cubic Ti-Re compound TiRe in #221 by DFT-r2SCAN -> unit cell volume 29.90 Å³, number of formula units Z 1
tetragonal Sr-Ir-Zn compound SrIr4Zn8 in #139 by DFT-r2SCAN -> volume of the conventional unit cell 414.4 Å³, number of atoms in the cell 26
tetragonal Sr-Sn-Bi compound SrSnBi2 in #123 by r2SCAN+rVV10 -> unit cell volume 122.3 Å³, number of formula units Z 1
rhombohedral Cd4SSe2Te in #160 by DFT (LDA) -> volume of the conventional unit cell (hexagonal axes) 655.4 Å³, number of formula units Z 3, volume per atom 27.31 Å³
MoH2 in Fm-3m by DFT-PBEsol -> unit cell volume 83.38 Å³, number of formula units Z 4, volume per atom 6.948 Å³
orthorhombic lithium rhodium fluoride (LiRhF4) in #65 by r2SCAN+D3(BJ) -> cell volume 131.4 Å³, number of formula units Z 2, volume per atom 10.95 Å³
Li2Ti3Pd2AuTlAl2 in Imm2 by B3LYP -> volume of the conventional unit cell 364.1 Å³, number of atoms in the cell 22
tetragonal ScGeGaTe4 in #119 by DFT-PBEsol -> unit cell volume 381.8 Å³, number of formula units Z 2, volume per atom 27.27 Å³